| crystal | symmetry | system | functional | remark | result |
|---|---|---|---|---|---|
| tetragonal CoGaGe | P4/nmm | -2.4% biaxial strain in the (001) plane | rSCAN | - | electronic DOS in a window of about ±0.2 eV centered on the Fermi energy 0.326 states/eV per atom; spin polarization near the Fermi level 30.82 %; highest spin magnetic moment among all atomic sites 0.599 μB |
| YIr2(110) on a GeS(001) substrate | - | - | r2SCAN+rVV10 | - | shortest nearest-neighbor distance across the interface 2.27 angstrom; interface dipole 0.190 eV |
| tetragonal NbNi2Al | P4/mmm | - | PET-OMat-S (machine-learned potential) | - | bulk modulus B 173 GPa |
| tetragonal NiOs2O6 | P4_2/mnm | - | HSE06 | - | theoretical direct gap Eg^dir 0.88 eV |
| orthorhombic Cu3SbS3 | P2_12_12_1 | - | r²SCAN | signs depend on the cell's orientation | ionic contribution to the Pockels coefficient r41 0.40 pm/V; ionic contribution to the Pockels coefficient r63 0.22 pm/V; ionic contribution to the Pockels coefficient r52 0.01 pm/V |
| hexagonal YbMgGa4 | P-6m2 | - | HSE06+SOC | - | S_undoped(300 K) -10 μV K⁻¹; S_undoped(600 K) -17 μV K⁻¹; S_undoped(900 K) -22 μV K⁻¹ |
| tetragonal YIrGa6 | P4/mmm | - | r²SCAN | - | N(EF) 0.30 per eV per atom |
| HfTi2Pd2 | I4/mmm | - | r²SCAN | - | 400–700 nm absorption cross section per volume of a sphere in water in the small-particle limit 20 μm²/μm³; 700–1350 nm absorption cross section per volume of a sphere in water in the small-particle limit 4.3 μm²/μm³ |
| monoclinic Rh2Bi5 | C2/c | - | r2SCAN+rVV10 | - | shortest Rh–Bi distance 2.74 angstrom |
| tetragonal Y2Co5GaB2 | P4/mbm | - | r²SCAN | - | per-atom electron population of the occupied Y(4d) states 2.4; occupied Y 4d band centre relative to EF -2.81 eV; per-atom electron population of the occupied Co(3d) states 7.9; occupied Co 3d band centre relative to EF -1.87 eV; per-atom electron population of the occupied Ga(4s) states 1.2; occupied Ga 4s band centre relative to EF -6.81 eV |
| tetragonal CaTiIr | P4/nmm | - | r²SCAN | - | magnetisation μ0M 0.042 T; Fermi-level spin polarization 2 % |
| tetragonal Ag2ClBr | I-42d | (110) facet, 6.4 Å film | MS2 | - | E_vac − E_CBM 4.28 eV |
| monoclinic Bi2GaO4F | C2/m | - | TASK | - | average electron effective mass 0.49 m_e |
| Y6IrSb2 | P-62m | - | r2SCAN+rVV10 | - | average Bader charge of Y 1.34 e; average Bader charge of Ir -3.58 e; average Bader charge of Sb -2.21 e |
| 4H-silicon carbide | - | C-N pair (C_{Si}–N_{i}) | HSE06 | C_Si–N_i(+1) can rearrange into a lower defect; the host may rearrange around C_Si–N_i(+1); C_Si–N_i can rearrange into a lower defect; N_i can rearrange into a lower defect | binding energy of the complex for C_{Si} (q = 0) + N_{i} (q = +1) -> (C_{Si}-N_{i}) (q = +1) (> 0 is attractive) 2.40 eV |
| wurtzite-stannite copper zinc germanium sulfide | Pmn2_1 | (110) facet, ZnS termination above CuS, from the bulk band edges | HSE06 | - | E_vac − E_CBM 3.73 eV |
| monoclinic Na3VBr6 | C2 | - | HSE06 | - | theoretical energy band gap 2.71 eV |
| Rb2AmP4O12 | I-4 | - | r²SCAN | - | spacing between the uppermost valence band and the next one of like spin 0.04 eV |
| orthorhombic YPa2O6 | Immm | - | HSE06 | - | maximum absolute local magnetic moment on Pa (atomic-sphere integration) 0.41 μB |
| amorphous Si59Ba28Mg13 oxide | - | - | r2SCAN+rVV10 | a learned potential made the glass | Cahill–Pohl κ_min at 300 K 0.79 W/mK; glass-limit thermal conductivity from Cahill's formula for T ≫ ΘD 0.86 W/mK; P-wave velocity VP 4.55 km/s; vT 2.45 km/s |
| tetragonal Pt2MnGa | I4/mmm | - | r²SCAN | - | elastic constant C11 227 GPa; elastic constant C12 196 GPa; elastic constant C13 148 GPa; elastic constant C33 278 GPa; elastic constant C44 74.1 GPa; elastic constant C66 128 GPa |
| delafossite PdRhO2 | - | - | HSE06 | - | formation energy -0.75 eV atom⁻¹ |
| cubic TbPt4In | F-43m | - | r²SCAN | 4f levels left out | bandgap calculated with spin–orbit coupling (SOC) 0.00 eV |
| Sn6SSeTe4 | P-3m1 | Li substituting for Sn (next to 6 Te), 1 in 18 | PBEsol | - | lattice constant a 4.314 angstrom; average nearest-neighbor distance at the 6-coordinate dopant site 3.034 angstrom; lattice volume change on a per-atom basis -1.433 % |
| monoclinic BaBi2Mo4O16 | C2/c | neutral vacancy on the O sublattice (VO), site 8f at 0.12 0.42 0.33, O-rich | r²SCAN | - | E_form 4.20 eV |
| hexagonal Yb5Pb3 | P6_3/mcm | - | r²SCAN | - | 400–700 nm absorption cross section per volume of a sphere in water in the small-particle limit 17 μm²/μm³; 700–1350 nm absorption cross section per volume of a sphere in water in the small-particle limit 5.2 μm²/μm³ |
| monoclinic In2GaBi3 | Cm | - | r²SCAN | - | formation energy 0.06 eV atom⁻¹ |
| monoclinic KHfO(AsO4) | C2/c | - | r²SCAN | - | per-atom electron population of the occupied K(3p) states 6.0; DOS-weighted average of E − E_VBM over occupied K 3p states -10.97 eV; per-atom electron population of the occupied Hf(5d) states 1.7; DOS-weighted average of E − E_VBM over occupied Hf 5d states -3.07 eV; per-atom electron population of the occupied As(4s) states 0.5; DOS-weighted average of E − E_VBM over occupied As 4s states -8.82 eV |
| rhombohedral MnTi3V2(PO4)6 | R3 | - | r2SCAN+U | - | electron density-of-states effective mass 5.4 m_e; 300 K effective density of conduction-band states NC 3.2e+20 per cm³; energy offset of the next same-spin conduction band 0.06 eV; ΔE from CBM to opposite-spin CBM 0.13 eV; mdh* 20 m_e; Nv at 300 K 2.3e+21 per cm³ |
| monoclinic Tl2Fe(CO3)2 | C2/m | - | r2SCAN+U+rVV10 | - | main component Vzz of the EFG tensor at Tl 9.12 ×10²¹ V/m²; asymmetry parameter η of the Tl EFG tensor 0.02; main component Vzz of the EFG tensor at Fe -17.1 ×10²¹ V/m²; asymmetry parameter η of the Fe EFG tensor 0.88; main component Vzz of the EFG tensor at C 2.77 ×10²¹ V/m²; asymmetry parameter η of the C EFG tensor 0.05 |
| monoclinic MgIr2Cu | C2/m | - | r²SCAN | - | per-atom electron population of the occupied Ir(5d) states 8.2; occupied Ir 5d band centre relative to EF -2.92 eV; per-atom electron population of the occupied Cu(3d) states 9.7; occupied Cu 3d band centre relative to EF -2.91 eV |
| trigonal Ca3Au2Zn2As4 | P-3m1 | - | r²SCAN | - | per-atom electron population of the occupied As(4p) states 4.6; occupied As 4p band centre relative to EF -3.45 eV |